Calculated properties

compound & space group & method & result \\
\hline
Zr6AgO & P-1 & r²SCAN & interband ε2 (0.5 eV) 73; interband ε2 (0.75 eV) 48; interband ε2 (1 eV) 36; interband ε2 (1.25 eV) 32; interband ε2 (1.5 eV) 27; interband ε2 (2 eV) 21 \\
Ga1 Ir4 Ta3 & Pmmm, orthorhombic & r²SCAN & interband ε2 (3 eV) 22; interband ε2 (5 eV) 13 \\
Pd1 Sn1 Ti2 & I4/mmm, tetragonal & r²SCAN & interband ε2 (3 eV) 12; interband ε2 (5 eV) 12 \\
Ag4 Al2 In1 & P3m1, trigonal & r²SCAN & interband ε2 (0.5 eV) 149; interband ε2 (0.75 eV) 67; interband ε2 (1 eV) 51; interband ε2 (1.25 eV) 36; interband ε2 (1.5 eV) 28; interband ε2 (2 eV) 25 \\
LaCuGa & P-6m2 & r²SCAN & interband ε2 (0.5 eV) 57; interband ε2 (0.75 eV) 34; interband ε2 (1 eV) 28; interband ε2 (1.25 eV) 30; interband ε2 (1.5 eV) 26; interband ε2 (2 eV) 13 \\
B1 Ir1 Pt1 & Fdd2, orthorhombic & r²SCAN & interband ε2 (3 eV) 13; interband ε2 (5 eV) 10 \\
Cu1 Ge1 Sc1 Te3 & Cmcm, orthorhombic & r2SCAN+rVV10 & interband ε2 (3 eV) 15; interband ε2 (5 eV) 9.8 \\
Co3 Zr7 & P6$_3$mc, hexagonal & r²SCAN & interband ε2 (3 eV) 17; interband ε2 (5 eV) 8.9 \\